{"compound": "zincblende GeSi", "space_group": "No. 216", "method": "DFT (r2SCAN)", "cell volume V [Å³]": 170.6, "number of formula units Z": 4}
{"compound": "NH4BAsO4F", "space_group": "No. 9", "method": "r2SCAN+rVV10", "cell volume V (Z = 4) [Å³]": 443.5}
{"compound": "Sc6P2As3Sb", "space_group": "No. 12", "method": "PET-OMat-S (machine-learned potential)", "cell volume V [Å³]": 500.1, "number of atoms in the cell": 24}
{"compound": "VLiBr3", "space_group": "No. 155", "method": "r2SCAN+rVV10", "cell volume V (hexagonal axes) [Å³]": 1396, "number of formula units Z": 12}
{"compound": "Li2WO6Te", "space_group": "No. 14", "method": "rVV10", "cell volume V [Å³]": 497.6, "number of formula units Z": 4}
{"compound": "SnHg2S2Te", "space_group": "No. 139", "method": "DFT (PBEsol)", "cell volume V [Å³]": 288.8, "number of formula units Z": 2, "volume per atom [Å³]": 24.07}
{"compound": "AlCd2Pt5Si7", "space_group": "No. 160", "method": "DFT (r2SCAN)", "cell volume V (hexagonal axes) [Å³]": 763.6, "number of atoms in the cell": 45, "volume per atom [Å³]": 16.97}
{"compound": "WMg6SO12", "space_group": "No. 148", "method": "PET-OMAD-S (machine-learned potential)", "cell volume V (hexagonal axes) [Å³]": 609.6, "number of atoms in the cell": 60}